C₃₄H₂₈CaN₂O₈P₂ in C2 was studied in r2SCAN+rVV10 shifted to the HSE06 gap, where its E_onset (direct absorption, α = 1/μm) equals 4.35 eV, its theoretical onset energy in excess of the band gap E_g equals 0.69 eV, its E_onset (direct absorption, α = 10/μm) equals 5.07 eV, its optical absorption coefficient for vertical transitions at a wavelength of 589 nm equals 0.00 per μm and its ideal PCE at 0.5 μm absorber thickness (direct transitions only) equals 0.1 %.
Within r2SCAN shifted to the HSE06 gap, NbBiO₄ in C2/c is found to have an E_onset (direct absorption, α = 1/μm) of 3.76 eV, a theoretical onset energy in excess of the band gap E_g of 0.24 eV, an E_onset (direct absorption, α = 10/μm) of 4.28 eV, an optical absorption coefficient for vertical transitions at a wavelength of 589 nm of 0.00 per μm and an ideal PCE at 0.5 μm absorber thickness (direct transitions only) of 0.3 %.
Within r2SCAN shifted to the HSE06 gap, Ca₄GeS₅ in I4 is found to have an E_onset (direct absorption, α = 1/μm) of 3.36 eV, a theoretical onset energy in excess of the band gap E_g of 0.43 eV, an E_onset (direct absorption, α = 10/μm) of 3.36 eV, an optical absorption coefficient for vertical transitions at a wavelength of 589 nm of 0.00 per μm and an ideal PCE at 0.5 μm absorber thickness (direct transitions only) of 1.7 %.
Within r2SCAN+rVV10 shifted to the HSE06 gap, C₂H₂₀CuLi₂N₆O₂₂P₆ in P-1 is found to have an E_onset (direct absorption, α = 1/μm) of 5.95 eV, a theoretical onset energy in excess of the band gap E_g of 1.83 eV, an E_onset (direct absorption, α = 10/μm) of 6.84 eV, an optical absorption coefficient for vertical transitions at a wavelength of 589 nm of 0.00 per μm and an ideal PCE at 0.5 μm absorber thickness (direct transitions only) of 0.0 %.
Within r2SCAN shifted to the HSE06 gap, CaP2O6 in P21/c is found to have an E_onset (direct absorption, α = 1/μm) of 8.14 eV, a theoretical onset energy in excess of the band gap E_g of 0.57 eV, an E_onset (direct absorption, α = 10/μm) of 9.24 eV, an optical absorption coefficient for vertical transitions at a wavelength of 589 nm of 0.00 per μm and an ideal PCE at 0.5 μm absorber thickness (direct transitions only) of 0.0 %.
Within r2SCAN+U shifted to the HSE06 gap, K₄Na₂FeH₃F₁₂ in P2 is found to have an E_onset (direct absorption, α = 1/μm) of 6.43 eV, a theoretical onset energy in excess of the band gap E_g of 1.13 eV, an E_onset (direct absorption, α = 10/μm) of 6.67 eV, an optical absorption coefficient for vertical transitions at a wavelength of 589 nm of 0.00 per μm and an ideal PCE at 0.5 μm absorber thickness (direct transitions only) of 0.0 %.
BaNiB2O5 in P1 was studied in r2SCAN+U shifted to the HSE06 gap, where its E_onset (direct absorption, α = 1/μm) equals 4.36 eV, its theoretical onset energy in excess of the band gap E_g equals 0.03 eV, its E_onset (direct absorption, α = 10/μm) equals 5.60 eV, its optical absorption coefficient for vertical transitions at a wavelength of 589 nm equals 0.00 per μm and its ideal PCE at 0.5 μm absorber thickness (direct transitions only) equals 0.0 %.
Within r2SCAN shifted to the HSE06 gap, Pt₃FeKO₈ in Cm is found to have an E_onset (direct absorption, α = 1/μm) of 2.90 eV, a theoretical onset energy in excess of the band gap E_g of 0.03 eV, an E_onset (direct absorption, α = 10/μm) of 3.18 eV, an optical absorption coefficient for vertical transitions at a wavelength of 589 nm of 0.00 per μm and an ideal PCE at 0.5 μm absorber thickness (direct transitions only) of 5.6 %.